Calculated properties

Calculations on Cs2PoSeS (space group Imm2) with r2SCAN, harmonic, at constant volume yield a harmonic phonon specific heat Cph at 298 K using the r2SCAN functional of 122.0 J/(mol K).
With r2SCAN, harmonic, at constant volume, we obtain for orthorhombic BeSrRb₂I₆ (space group Cmc2₁, No. 36) a harmonic phonon specific heat Cph at 298 K using the r2SCAN functional of 240 J/(mol K).
Calculations on cubic Be₂Cu (space group Fd3̄m, No. 227) with r2SCAN, harmonic, at constant volume yield a harmonic phonon specific heat Cph at 298 K using the r2SCAN functional of 54.0 J/(mol K).
Calculations on fergusonite NbSmO₄ with r2SCAN, harmonic, at constant volume yield a harmonic phonon specific heat Cph at 298 K using the r2SCAN functional of 114.6 J/(mol K).
With r2SCAN+rVV10, harmonic, at constant volume, we obtain for Zn(OH)2 (space group P21) a harmonic phonon specific heat Cph at 298 K using the r2SCAN functional of 71.0 J/(mol K). In the lab, Zn(OH)2 (P212121) shows a heat capacity of 17.3 cal/(mol K) (298 K).
With r2SCAN, harmonic, at constant volume, we obtain for Ta4N5 (space group I4/m) a harmonic phonon specific heat Cph at 298 K using the r2SCAN functional of 166.5 J/(mol K).
Calculations on cubic YB₆ (space group Pm3̄m, No. 221) with r2SCAN, harmonic, at constant volume yield a harmonic phonon specific heat Cph at 298 K using the r2SCAN functional of 94.5 J/(mol K).
Calculations on cubic NiYbH₃ (space group Pm3̄m, No. 221) with r2SCAN, harmonic, at constant volume yield a harmonic phonon specific heat Cph at 298 K using the r2SCAN functional of 67.0 J/(mol K).
With r2SCAN, harmonic, at constant volume, we obtain for tetragonal VScGeH (space group I4/mmm, No. 139) a harmonic phonon specific heat Cph at 298 K using the r2SCAN functional of 72.8 J/(mol K).
Calculations on hexagonal Ga₃Ti₄ (space group P6/mmm, No. 191) with r2SCAN, harmonic, at constant volume yield a harmonic phonon specific heat Cph at 298 K using the r2SCAN functional of 160.3 J/(mol K).
With r2SCAN, harmonic, at constant volume, we obtain for Ir2GeSi (space group Pmc21) a harmonic phonon specific heat Cph at 298 K using the r2SCAN functional of 91.6 J/(mol K).
Calculations on orthorhombic CaSrRbCl₅ (space group Ima2, No. 46) with r2SCAN+rVV10, harmonic, at constant volume yield a harmonic phonon specific heat Cph at 298 K using the r2SCAN functional of 191.2 J/(mol K).
Calculations on CsCl-type ThTe with r2SCAN+rVV10, harmonic, at constant volume yield a harmonic phonon specific heat Cph at 298 K using the r2SCAN functional of 48.8 J/(mol K).
With r2SCAN, harmonic, at constant volume, we obtain for Hf2CoCuSn2 (space group I-42d) (element: Sn) a harmonic phonon specific heat Cph at 298 K using the r2SCAN functional of 141.6 J/(mol K).
Calculations on tetragonal HgNaKTe₂ (space group I4̄m2, No. 119) (element: K) with r2SCAN, harmonic, at constant volume yield a harmonic phonon specific heat Cph at 298 K using the r2SCAN functional of 122.0 J/(mol K).
With r2SCAN+rVV10, harmonic, at constant volume, we obtain for elpasolite YLiCs₂Cl₆ (space group Fm3̄m, No. 225) a harmonic phonon specific heat Cph at 298 K using the r2SCAN functional of 238 J/(mol K).